formula & symmetry & theory & remark & result \\
\hline
HoAgPb & P6$_{3}$mc & r²SCAN + SOC & The undoped crystal's own electrons and holes change the coefficient by 10 μV/K or more up to 10²⁰ per cm³ at 300 K, up to 10²¹ at 600 K and up to 10²¹ at 900 K, and the second set's often at heavier doping and lower temperature too. Those values, of which some even have their sign reversed, hang on the overlap, and on giving electrons and holes the same relaxation time. r2SCAN can close a real gap & undoped conductivity over relaxation time (300 K) 67 ×10¹⁸ per Ω m s; undoped conductivity over relaxation time (600 K) 67 ×10¹⁸ per Ω m s; undoped conductivity over relaxation time (900 K) 68 ×10¹⁸ per Ω m s \\
In3AlSb4 & P-43m & HSE06 + SOC & - & undoped conductivity over relaxation time (600 K) 0.0083 ×10¹⁸ per Ω m s; undoped conductivity over relaxation time (900 K) 0.098 ×10¹⁸ per Ω m s \\